Calculations on C2N2Te2Zn in C2/m, monoclinic (under 0.5 GPa) with DSH yield a computed minimum direct band gap of 2.957 eV.
Calculations on As2HgSn in I-42d, tetragonal with r2SCAN+rVV10 yield a Fermi-level DOS including spin-orbit effects of 0.005 per eV per atom.
With HSE06, we obtain for a vacant O site in MgO8Zn7 in Cm, monoclinic (Wyck. 2a, frac. coords. 0.28 0 0.67) (remark: further charges may be stable) a (0/2+) CTL above the VBM of 1.67 eV and a (0/2+) CTL below the CBM of 1.14 eV.
With r²SCAN, we obtain for N5Zr4 in C2/m, monoclinic a formation enthalpy of -1.84 eV per atom.
Calculations on CuInTeS in R3m with r2SCAN + spin-orbit coupling (remark: The undoped crystal's own electrons and holes change the coefficient by 10 μV/K or more up to 10²¹ per cm³ at 300 K, up to 10²¹ at 600 K and up to 10²¹ at 900 K, and the second set's often at heavier doping and lower temperature too. Those values, of which some even have their sign reversed, hang on the overlap, and on giving electrons and holes the same relaxation time. r2SCAN can close a real gap. HSE06 gives these bands no gap) yield an undoped electrical conductivity over relaxation time at 300 K of 46 ×10¹⁸ per Ω m s, an undoped electrical conductivity over relaxation time at 600 K of 49 ×10¹⁸ per Ω m s and an undoped electrical conductivity over relaxation time at 900 K of 55 ×10¹⁸ per Ω m s.
Calculations on IrK2O7Sm2 in R-3c, rhombohedral (600 K) with r²SCAN yield a lattice thermal conductivity of 1.5 W/mK, a lattice thermal conductivity κ_l in the absence of isotopic disorder of 1.5 W/mK, a lattice thermal conductivity at a crystallite size of 100 nm of 1.3 W/mK, a lattice thermal diffusivity of 0.57 mm²/s, a C_V/V of 2.71 MJ/(m³ K) and an anharmonic linewidth/frequency (heat-capacity-weighted, %) of 7.7.
With r²SCAN, we obtain for GaS8V4 in F-43m, cubic an isotropic shear modulus of 50.4 GPa, a Young's modulus of a randomly oriented polycrystal of 125 GPa, an effective isotropic Poisson ratio of 0.244, an elastic constant C11 of 138 GPa, an elastic constant C12 of 53.9 GPa and an elastic constant C13 of 53.9 GPa.
Calculations on N vacancy in InAl7N8 in Cm (site 4b at 0.03 0.27 0.19, in equilibrium with the phases into which the crystal would decompose) with r2SCAN with HSE06 band edges (remark: further charges may be stable) yield a defect formation energy at the valence band maximum (q = +3) of -0.12 eV, a defect formation energy at the valence band maximum (q = +2) of 0.07 eV, a defect formation energy at the valence band maximum (q = +1) of 0.59 eV, a defect formation energy at the valence band maximum (q = 0) of 4.38 eV, a defect formation energy at the valence band maximum (q = -1) of 8.84 eV and a defect formation energy at the valence band maximum (q = -2) of 13.69 eV.
Calculations on KCeO2 in R-3m with r2SCAN+U yield an electron occupation of the 2p subshell per oxygen atom of 4.9 and an occupied O 2p band centre relative to the VBM of -3.91 eV.
Calculations on Li2OSbY in P4/mmm, tetragonal with HSE06 yield a computed band gap in the presence of spin-orbit coupling of 0.00 eV.
Calculations on Mg4Rh in Pbam, orthorhombic with r²SCAN yield a reflectance at 450 nm of 58 %, a reflectance at 550 nm of 62 %, a reflectance at 633 nm of 61 % and a reflectance at 650 nm of 61 %.
Calculations on CuSbSr in I4_1md, tetragonal with r2SCAN+rVV10 yield a small-sphere absorption in water over the 400–700 nm range of 14 μm²/μm³ and a small-sphere absorption in water over the 700–1350 nm range of 1.2 μm²/μm³.
With r²SCAN, we obtain for FeNb2 in I4/mmm, tetragonal a bulk modulus B of 171 GPa.
Calculations on CrFeO6Y2 in P2_1/c, monoclinic (300 K) with r2SCAN+U yield a third-order force as a percentage of the second-order force for classical thermal displacements of 14, a 100 × τ_4ph⁻¹/τ_total⁻¹ for heat-carrying modes of 7 and a percentage of κ_lat carried by phonon coherences of 7.
With r2SCAN+rVV10, we obtain for C12H8N2O5 in C2/c, monoclinic a m_h* (⊥ ab plane) of 1.2 m₀, a hole mass along the a-axis of 11 m₀ and a m_h* (∥ b) of 14 m₀.
With r²SCAN, we obtain for Mg2SeS in R-3m an implicit (volume expansion) part of the temperature derivative of the energy gap at 300 K of -0.08 meV/K, a lattice expansion contribution to the zero-point renormalization of the band gap of -12 meV and a band gap shift at 300 K due to zero-point and thermal lattice expansion of -27 meV.
Calculations on Ga2O6Sr3 in I4/mmm, tetragonal (600 K) with r²SCAN yield a lattice thermal conductivity of 3.0 W/mK, a lattice thermal conductivity κ_l in the absence of isotopic disorder of 3.0 W/mK, a lattice thermal conductivity at a crystallite size of 100 nm of 2.7 W/mK, a lattice thermal diffusivity of 1.0 mm²/s, a C_V/V of 2.89 MJ/(m³ K) and an anharmonic linewidth/frequency (heat-capacity-weighted, %) of 6.9.
With HSE06, we obtain for a substitutional Be impurity at the B site in BBa2FN2 in Pnma, orthorhombic a (1-/0) CTL above the VBM of 0.95 eV and a (1-/0) CTL below the CBM of 2.75 eV.
Calculations on Al4BaLa4Li10O20Si in Cm, monoclinic with HSE06 yield a magnetic moment of 0.00 μ_B/atom.
With r2SCAN+rVV10 with HSE06 band edges, we obtain for a 4H silicon carbide (11-20)/orthorhombic magnesium silicon nitride (010) heterostructure a valence band offset of SiC with respect to MgSiN2 of 2.00 eV and a conduction band offset of SiC with respect to MgSiN2 of -0.44 eV.
Calculations on PbGe2 in Imm2 with MACE-MPA-0 (machine-learned potential) (remark: without LO-TO splitting) yield a highest Γ-point phonon frequency of 211 1/cm.
Calculations on Au6MnZr in C2/m, monoclinic with r²SCAN yield an elastic stiffness C11 of 206 GPa, an elastic stiffness C12 of 137 GPa, an elastic stiffness C13 of 105 GPa, an elastic stiffness C22 of 176 GPa, an elastic stiffness C23 of 126 GPa and an elastic stiffness C33 of 212 GPa.
Calculations on Ag2F6Mn in P4_2/mnm, tetragonal with r2SCAN+U yield an electron effective mass in the ab plane of 1.0 m₀.
With r²SCAN, we obtain for Al3InP2Sb2 in Cm, monoclinic (with the lattice vectors of GaAl3P2Sb2) a frequency of the lowest Γ-point optical mode (negative values denote imaginary frequencies) of 51.01 1/cm.
Calculations on BiSe4Sr2 in Pbam, orthorhombic with r2SCAN+rVV10 yield an electron occupation of the 6s subshell per bismuth atom of 1.9, a normalized first moment of the occupied Bi 6s projected density of states about E_F of -10.46 eV, an electron occupation of the 6p subshell per bismuth atom of 2.3, an electron occupation of the 4p subshell per selenium atom of 5.0 and a normalized first moment of the occupied Se 4p projected density of states about E_F of -1.75 eV.
With r²SCAN, we obtain for Eu2O2S in P-3m1, trigonal a V_zz at the O nucleus of -0.85 ×10²¹ V/m², an asymmetry parameter η of the O EFG tensor of 0.00, a modulus of the oxygen nuclear quadrupole coupling e²Qq/h of 0.528 MHz, a highest ν_NQR(O) of 0.158 MHz, a V_zz at the S nucleus of 3.35 ×10²¹ V/m² and an asymmetry parameter η of the S EFG tensor of 0.00.
With r2SCAN+rVV10 with HSE06 band edges, we obtain for a trigonal selenium(10-10)/tetragonal germanium dioxide (100) heterostructure, fit 2 a valence band offset of Se with respect to GeO2 of 3.65 eV and a conduction band offset of Se with respect to GeO2 of 1.48 eV.
Calculations on conduction-band electrons in orthorhombic molybdenum digermanide with r2SCAN + spin-orbit coupling (remark: The undoped crystal's own electrons and holes change the coefficient by 10 μV/K or more up to 10²⁰ per cm³ at 300 K, up to 10²⁰ at 600 K and up to 10²¹ at 900 K, and the second set's often at heavier doping and lower temperature too. Those values, of which some even have their sign reversed, hang on the overlap, and on giving electrons and holes the same relaxation time) yield a Seebeck coefficient (1e+19 cm⁻³ doping, 900 K) of -8 μV K⁻¹, a Seebeck coefficient (1e+20 cm⁻³ doping, 900 K) of -14 μV K⁻¹ and a Seebeck coefficient (1e+21 cm⁻³ doping, 900 K) of -55 μV K⁻¹.
Calculations on Co4FeMn3 in Im-3m, cubic with MEAM (force field) yield a G_VRH of 46.73 GPa, a modulus of elasticity (Hill average) of 129.5 GPa, a Poisson's ratio (Voigt–Reuss–Hill average) of 0.385, a v_L (polycrystal) of 5.498 km/s, a polycrystalline shear wave velocity of 2.377 km/s and a Θ_D (elastic) of 354.7 K.
With r²SCAN, we obtain for CoFePt2 in Imm2, orthorhombic a magnetic moment of 1.49 μ_B/atom.
Calculations on HfMg2MnO6 in R3, rhombohedral (600 K) with r2SCAN+U yield a frequency at 50% cumulative lattice thermal conductivity of 69 1/cm and a frequency at 90% cumulative lattice thermal conductivity of 227 1/cm.
With r²SCAN, we obtain for LiO6UV in P-1, triclinic a V_zz at the Li nucleus of 0.111 ×10²¹ V/m², an asymmetry parameter η of the Li EFG tensor of 0.21, a modulus of the lithium nuclear quadrupole coupling e²Qq/h of 0.108 MHz, a highest ν_NQR(Li) of 0.054 MHz, a V_zz at the V nucleus of 2.14 ×10²¹ V/m² and an asymmetry parameter η of the V EFG tensor of 0.32.